{"formula": "W4NiGaC2", "sg": "P-6m2, hexagonal", "xc": "MACE-MPA-0 (machine-learned potential)", "softest optical mode frequency at q = 0 (negative if unstable) [cm^-1]": 48.48}
{"formula": "InGaZnO4", "sg": "R3m, rhombohedral", "case": "uniaxial strain ε = +2% along [0001]", "xc": "DFT-r2SCAN", "softest optical mode frequency at q = 0 (negative if unstable) [cm^-1]": 89.22, "κl,avg (300 K) [W/(m K)]": 22.08, "κph(300 K) perpendicular to the c axis [W/(m K)]": 24.74, "phonon thermal conductivity along the c-axis at room temperature [W/(m K)]": 16.78, "average κL at room temperature (isotopically pure) [W/(m K)]": 22.55}
{"formula": "Zn2GeTe4", "sg": "I-42m, tetragonal", "xc": "MACE-MPA-0+D3(BJ) (machine-learned potential)", "softest optical mode frequency at q = 0 (negative if unstable) [cm^-1]": 52.32}
{"formula": "TaPtAl", "sg": "I4mm, tetragonal", "xc": "DFT-PBEsol", "softest optical mode frequency at q = 0 (negative if unstable) [cm^-1]": 110.5, "phonon-limited basal-plane resistivity at room temperature [μΩ·cm]": 18.79, "c-axis resistivity due to electron-phonon scattering at room temperature [μΩ·cm]": 15.22, "dimensionless electron–phonon coupling λel-ph": 0.217, "electronic mean free path ℓ at room temperature [nm]": 16.62}
{"formula": "LaRuCoAs2", "sg": "I-4m2, tetragonal", "xc": "DFT-PBEsol", "softest optical mode frequency at q = 0 (negative if unstable) [cm^-1]": 101.7, "phonon-limited basal-plane resistivity at room temperature [μΩ·cm]": 80.46, "c-axis resistivity due to electron-phonon scattering at room temperature [μΩ·cm]": 34.97, "dimensionless electron–phonon coupling λel-ph": 0.578, "electronic mean free path ℓ at room temperature [nm]": 3.915}
{"formula": "SrPb2O2I2", "sg": "C2/m", "xc": "r2SCAN+rVV10", "softest optical mode frequency at q = 0 (negative if unstable) [cm^-1]": 40.53}
{"formula": "ordered LiTlS0.5Te1.5", "sg": "C2, monoclinic", "case": "ε_biax = -0.5% in the (001) plane", "xc": "DFT-r2SCAN", "softest optical mode frequency at q = 0 (negative if unstable) [cm^-1]": 39.16}
{"formula": "Zn2SnGeN4", "sg": "I-4", "case": "-1% uniaxial strain along [001]", "xc": "DFT-r2SCAN", "softest optical mode frequency at q = 0 (negative if unstable) [cm^-1]": 156.2, "κl,avg (300 K) [W/(m K)]": 43.95, "κph(300 K) perpendicular to the c axis [W/(m K)]": 42.65, "phonon thermal conductivity along the c-axis at room temperature [W/(m K)]": 46.55, "average κL at room temperature (isotopically pure) [W/(m K)]": 47.58}
{"formula": "NbTi3", "sg": "I4/mmm", "xc": "PET-OMAD-S (machine-learned potential)", "remark": "doubtful: it relaxed to a cell whose proportions differ from the given one's by over 8%", "softest optical mode frequency at q = 0 (negative if unstable) [cm^-1]": 98.96}
{"formula": "ordered In0.25Ga0.75Te0.5Se0.5", "sg": "R3m, rhombohedral", "case": "ε_biax = +1% in the (0001) plane", "xc": "r2SCAN+D3(BJ)", "softest optical mode frequency at q = 0 (negative if unstable) [cm^-1]": 18.42}
{"formula": "Ti8Mo2NiPt", "sg": "I4/mmm, tetragonal", "case": "+1.5% biaxial strain parallel to (100), zero out-of-plane strain", "xc": "EAM (force field)", "softest optical mode frequency at q = 0 (negative if unstable) [cm^-1]": 56.52}
{"formula": "Mg3BN3", "sg": "P4/mmm, tetragonal", "xc": "DFT-PBEsol", "softest optical mode frequency at q = 0 (negative if unstable) [cm^-1]": 145.4, "κl,avg (300 K) [W/(m K)]": 16.14, "κph(300 K) perpendicular to the c axis [W/(m K)]": 18.55, "phonon thermal conductivity along the c-axis at room temperature [W/(m K)]": 11.32, "average κL at room temperature (isotopically pure) [W/(m K)]": 16.61}
{"formula": "Sc2CrN3", "sg": "I4/mmm", "xc": "SevenNet-l3i5 (machine-learned potential)", "remark": "not the ground state", "softest optical mode frequency at q = 0 (negative if unstable) [cm^-1]": -149.3}
{"formula": "AcSCl", "sg": "F-43m", "case": "-0.5% biaxial strain in the (111) plane", "xc": "DFT-HSE06", "softest optical mode frequency at q = 0 (negative if unstable) [cm^-1]": 150.9}
{"formula": "ordered Mg0.2Zn0.8Se0.2Te0.8", "sg": "Imm2, orthorhombic", "xc": "DFT-PBEsol", "softest optical mode frequency at q = 0 (negative if unstable) [cm^-1]": 39.94, "average ε∞": 8.007, "static refractive index n(0) averaged over directions": 2.830}
{"formula": "NaTaO3", "sg": "Cmcm, orthorhombic", "xc": "DFT-PBEsol", "softest optical mode frequency at q = 0 (negative if unstable) [cm^-1]": -56.45, "average ε∞": 5.339, "static refractive index n(0) averaged over directions": 2.311}